Computed values

We ran DFT (PBEsol) on a Cu2CdGeSTe3(0 1 0) slab in #8 (slab thickness = 4.2 Å) and found that its surface formation energy is 0.41 J m⁻².